Q: What does a learned potential, which relaxed it where DFT didn't give for Ni5TiKTe2 (space group P4/mmm, tetragonal)?
A: The volume from machine-learning force field relaxation without DFT refinement is 17.64 Å3/atom, the energy of formation from structural optimisation using only a machine-learning force field is -0.450 eV per atom and the energy above hull after MLIP-only relaxation is 43 meV per atom.